DFT results

Formula; Space group; System; Method; Result
InPdTe; F-43m; -; r2SCAN; "ω_p 4.68 eV; v_F,rms 6.50 ×10⁵ m/s; resistivity–mean free path product (ρλ) 16.1 ×10⁻¹⁶ Ω m²"
Ag3PdBa2Sb4; P-4m2; -; r²SCAN+rVV10; Fermi-level density of states 0.44 per eV per atom
Rh2ZrSc; Fm-3m; Nb replacing Zr (Nb(Zr)), 1 in every 8 substituted; PBEsol; ΔE_sub 1.3 eV
AlLi4KO4; P2_1/c; -; r2SCAN; "per-atom electron population of the occupied K(3p) states 6.0; normalized first moment of the occupied K 3p projected density of states about the VBM -12.33 eV; per-atom electron population of the occupied Al(3p) states 0.8; normalized first moment of the occupied Al 3p projected density of states about the VBM -2.44 eV; per-atom electron population of the occupied O(2p) states 5.4; normalized first moment of the occupied O 2p projected density of states about the VBM -1.43 eV"
Cu8AgAu; P2/m; -; r²SCAN+SOC; heat of formation 0.1 eV per atom
PtTi3S8; R-3m; +1.5% equibiaxial strain in (0001); rev-vdW-DF2; "E_strained − E_unstrained 3.107 meV per atom; average in-plane stress (tensile positive) 1.922 GPa"
BiTi2Hf; P4/mmm; -; r2SCAN; size of the spin moment per titanium atom with spin-orbit interaction included 1.07 μB
AcSI; R-3m; -; r²SCAN+rVV10 shifted to the HSE06 gap; "static index of refraction (electronic only) 2.11; clamped-ion dielectric permittivity ε(∞) 4.45; index of refraction n for 589 nm light 2.18; long-wavelength birefringence 0.038; birefringence at a wavelength of 589 nm 0.044; ν_d 22"